First-principles data

We ran PBEsol-1/2 on double perovskite La2MgTiO6 and found that its excess of the least direct gap over the band gap in PBEsol-1/2 is 0.01 eV.
We ran DFT (r2SCAN) on cubic La8GaAl7O24 (Pm-3m, no. 221) and found that its bulk modulus is 211 GPa.
We ran r²SCAN+rVV10 on BaSrOTe (P4/nmm) and found that its nearest neighbours (Ba–O) is 2.48 Å, its nearest neighbours (Sr–O) is 2.55 Å and its nearest neighbours (Ba–Te) is 3.46 Å.
We ran r²SCAN, harmonic on rhombohedral HgIn4P4S (R3m, no. 160) and found that its lowest optical phonon at Γ (negative if imaginary) by r2SCAN is 23 cm⁻¹, its highest phonon at Γ without the LO shift by r2SCAN is 337 cm⁻¹, its lowest phonon among the waves that double the cell (negative if imaginary) by r2SCAN is 17 cm⁻¹, its most imaginary phonon (negative, or 0 if there is none) by r2SCAN is 0 cm⁻¹, its top of the phonon spectrum by r2SCAN is 338 cm⁻¹ and its mean phonon frequency by r2SCAN is 193 cm⁻¹.
When Y2Ru2In3 (C2/m) is calculated with DFT (r2SCAN), the nearest neighbours (Ru–In) is 2.68 Å and the nearest neighbours (Y–Ru) is 2.93 Å.
When monoclinic VSnS2Se2 (Pm, no. 6) (+3% biaxial strain in the (100) plane) is calculated with r²SCAN+rVV10, the density of states within about 0.2 eV of the Fermi level is 0.457 states/eV per atom, the spin polarisation near the Fermi level is 54.30 % and the largest spin moment on one atom is 1.245 μB.
We ran DFT (r2SCAN) on monoclinic Ag4Se2S (C2/m, no. 12) and found that its field gradient Vzz (Se) is 42.5 ×10²¹ V/m², its field gradient's asymmetry (Se) is 0.04, its field gradient Vzz (S) is -4.67 ×10²¹ V/m², its field gradient's asymmetry (S) is 0.19, its quadrupole coupling size (S) is 7.84 MHz and its highest NQR line (S) is 3.94 MHz.
We ran HSE12s+SOC on rhombohedral C2GeSi7 (R3m, no. 160) and found that its theoretical band gap is 0.00 eV.